ZrRh2Be (Fm-3m), element: Be by PBEsol, harmonic -> ω_upper/ω_lower for the first phonon band gap (PBEsol, 1 if none) 1.23, phonon zero-point energy (ZPE) with the PBEsol functional 38.2 meV/atom, PBEsol vibrational entropy S_vib at 298 K 114.4 J/(mol K), average Be vibrational frequency (PBEsol) 310 cm^-1, Be-sublattice mean force constant with the PBEsol functional 52 N/m, single-axis r.m.s. vibration amplitude of beryllium at 0 K calculated with the PBEsol functional 0.0789 Å